Simulation summary

Pt4AlGe3 (space group Pm) / DFT-PBEsol / unit cell volume: 127.4 Å³ / number of atoms in the cell: 8
half-Heusler CoNbSb (space group #216) / DFT-r2SCAN / unit cell volume: 209.5 Å³ / number of atoms in the cell: 12
monoclinic SbInSe$_{3}$ (space group #11) / r²SCAN-L / unit cell volume: 277.9 Å³ / number of atoms in the cell: 10 / volume per atom: 27.79 Å³
trigonal HfZrMoS$_{6}$ (space group #162) / r²SCAN+D3(BJ) / unit cell volume: 373.2 Å³ / number of atoms in the cell: 18 / volume per atom: 20.73 Å³
TiMo5Ga2 (space group P-4m2) / DFT-r2SCAN / unit cell volume (Z = 1): 121.2 Å³
β-zirconium monosilicide / r²SCAN+rVV10 / unit cell volume (8 atoms): 140.1 Å³
triclinic LiPbP$_{3}$O$_{9}$ (space group #2) / DFT-r2SCAN / unit cell volume (28 atoms): 356.2 Å³ / volume per atom: 12.72 Å³
Rb2TmBiS4 (space group P2/m) / r²SCAN+rVV10 / unit cell volume (8 atoms): 217.7 Å³
tetragonal HfTaSi$_{2}$ (space group #123) / DFT-r2SCAN / unit cell volume (Z = 1): 71.45 Å³
orthorhombic SnGe$_{4}$ (space group #74) / DFT-PBEsol / unit cell volume: 502.6 Å³ / number of atoms in the cell: 20
tetragonal YOF (space group P4/nmm) / r²SCAN0 / unit cell volume (Z = 2): 79.08 Å³ / volume per atom: 13.18 Å³
rhombohedral CsZr$_{21}$Bi$_{14}$N$_{14}$ (space group #148) / DFT-r2SCAN / unit cell volume (hexagonal axes, Z = 3): 3436 Å³ / volume per atom: 22.91 Å³
ZrAuCd4 (space group P6/mmm) / PET-OMAD-S (machine-learned potential) / unit cell volume (Z = 1): 118.1 Å³
rhombohedral SrNi$_{4}$O$_{8}$ (space group #166) / r²SCAN+rVV10 / unit cell volume (hexagonal axes, 39 atoms): 490.1 Å³
monoclinic BaHfWN$_{4}$ (space group #11) / DFT-HSE06 / unit cell volume (Z = 2): 235.1 Å³
orthorhombic HfZrTi$_{2}$O$_{8}$ (space group #21) / DFT-PBEsol / unit cell volume: 304.1 Å³ / number of formula units Z: 2